{"formula": "LiTlCoF6", "sg": "No. 102", "xc": "HSE06", "calculated E_gap [eV]": 2.64}
{"formula": "W2FePt", "sg": "No. 139", "xc": "r²SCAN", "lightness in the CIE L*a*b* color space": 82, "a*": 2, "color parameter b*": 1, "CIELAB chroma C*": 3}
{"formula": "Sc3CuN", "sg": "Imma", "xc": "r²SCAN", "nearest-neighbour bond length d(Sc–N) [angstrom]": 2.21, "nearest-neighbour bond length d(Sc–Cu) [angstrom]": 2.58}
{"formula": "K2LiInBi2", "sg": "No. 72", "xc": "HSE06", "calculated E_gap [eV]": 0.66}
{"formula": "CaAl", "sg": "No. 59", "xc": "r²SCAN", "ε_2 at 3 eV excluding the intraband (Drude) term": 11, "ε_2 at 5 eV excluding the intraband (Drude) term": 4.4}
{"formula": "BaPd4Ag2", "sg": "No. 139", "xc": "r²SCAN", "real part of the dielectric function at 633 nm": 0.81, "ε″(633 nm)": 14}
{"formula": "HfCuGeAs", "sg": "No. 129", "xc": "Meep, on r2SCAN", "WGP ER (λ = 365 nm) [dB]": 37.1, "365 nm transmittance as a wire-grid polarizer [%]": 63}
{"formula": "Rb2TeCl4Br2", "sg": "No. 139", "xc": "r²SCAN", "calculated E_gap [eV]": 2.38}
{"formula": "Ca3AsN", "sg": "Pnma", "xc": "r2SCAN with spin–orbit coupling", "thermoelectric power of the undoped crystal at 600 K [μV K⁻¹]": -132, "thermoelectric power of the undoped crystal at 900 K [μV K⁻¹]": -105}
{"formula": "NH4HF2", "sg": "No. 53", "xc": "r2SCAN+rVV10", "electron m* (∥ c) [m0]": 0.55, "effective electron mass in the a direction [m0]": 0.56, "electron effective mass along the b axis [m0]": 0.58}
{"formula": "NbW2CrN2", "sg": "No. 99", "xc": "OFR2", "density of states within about 0.2 eV of the Fermi energy [states/eV per atom]": 0.335}
{"formula": "GeSi7", "sg": "P-43m", "case": "C on Ge's site, in the growth that favours it most", "xc": "r2SCAN with HSE06 band edges", "formation energy with the Fermi level at midgap [eV]": 2.04}
{"formula": "C14H12F2MnO6", "sg": "No. 14", "xc": "r2SCAN+rVV10", "net spin moment [Bohr magnetons per atom]": 0.00}
{"formula": "chalcopyrite zinc silicon diarsenide", "sg": "No. 122", "xc": "GW (G₀W₀@r2SCAN)", "calculated E_gap [eV]": 1.93, "lab value": "band gap = 1.7 eV (chalcopyrite, 300 K, direct)"}
{"formula": "β-stannous sulfide", "xc": "r2SCAN with spin–orbit coupling", "remark": "The undoped crystal's own electrons and holes change the coefficient by 10 μV/K or more up to 10¹⁸ per cm³ at 600 K and up to 10¹⁹ at 900 K, and the second set's often at heavier doping and lower temperature too. Those values hang on the gap, and on giving electrons and holes the same relaxation time. r2SCAN usually makes a gap too narrow. HSE06 gives these bands a gap of 0.55 eV", "intrinsic Seebeck coefficient at 300 K with DOS scattering [μV K⁻¹]": 278, "intrinsic Seebeck coefficient at 600 K with DOS scattering [μV K⁻¹]": 96, "intrinsic Seebeck coefficient at 900 K with DOS scattering [μV K⁻¹]": 20}
{"formula": "Sr2IrBiN", "sg": "No. 123", "xc": "r2SCAN+rVV10", "electronic DOS at the Fermi energy [per eV per atom]": 0.43}
{"formula": "a-Ga2O3-ZnO (46 mol% Ga2O3, balance ZnO)", "xc": "r²SCAN", "remark": "a learned potential made the glass", "static dielectric constant": 11.386}
{"formula": "Rb2Ti2O5", "sg": "C2/m", "xc": "r²SCAN", "nearest-neighbour bond length d(Ti–O) [angstrom]": 1.71, "nearest-neighbour bond length d(Rb–O) [angstrom]": 2.88}
{"formula": "cubic double perovskite barium yttrium tantalate", "case": "point defect Zr_Y", "xc": "r2SCAN with HSE06 band edges", "remark": "The perfect crystal gains by a distortion that a defect or a carrier set off in another calculation, so it is probably unstable at 0 K, and these numbers are for the undistorted form", "(1+/0) defect level above the top of the valence band [eV]": 4.96, "(1+/0) defect level below the bottom of the conduction band [eV]": 0.01}
{"formula": "RuN3F2", "sg": "No. 2", "xc": "r2SCAN+rVV10", "maximum zone-center phonon frequency without the nonanalytic correction [cm⁻¹]": 2253, "absolute Raman efficiency of the dominant line in the 120–400 cm⁻¹ window [10⁻⁹ per cm and steradian]": 217.7, "area of the dominant Raman band in the 120–400 cm⁻¹ window normalised to the whole-spectrum area [%]": 8, "Raman efficiency summed over all non-longitudinal modes between 120 and 400 cm⁻¹ [10⁻⁹ per cm and steradian]": 485.8}
{"formula": "InTaO4(11-1) [P2/c]/BaNb2O6(001) [C2221]", "xc": "r2SCAN+rVV10", "separation work [J/m2]": 1.55, "minimum atom–atom distance between film and substrate [angstrom]": 1.93, "interface dipole barrier [eV]": 0.50}
{"formula": "Sr3SbBO3", "sg": "No. 194", "case": "p-type transport", "xc": "r2SCAN with spin–orbit coupling", "S at carrier concentration 1e+18 cm⁻³ and T = 600 K [μV K⁻¹]": 748, "S at carrier concentration 1e+19 cm⁻³ and T = 600 K [μV K⁻¹]": 551, "S at carrier concentration 1e+20 cm⁻³ and T = 600 K [μV K⁻¹]": 357, "S at carrier concentration 1e+21 cm⁻³ and T = 600 K [μV K⁻¹]": 184}
{"formula": "Ba2SrAu6", "sg": "No. 191", "xc": "HSE06", "calculated E_gap [eV]": 0.00}
{"formula": "LiHgVO4", "sg": "No. 113", "xc": "r2SCAN+rVV10", "electron eff. mass (ab plane) [m0]": 0.72}